{"formula": "orthorhombic MgSeO₄", "sg": "Pnma", "case": "Al-on-Mg substitution", "xc": "r²SCAN with HSE06 band edges", "unpaired-spin count for q = +1": 0.00, "unpaired-spin count for q = 0": 1, "unpaired-spin count for q = -1": 0.00, "unpaired-spin count for q = -2": 1, "unpaired-spin count for q = -3": 0.00}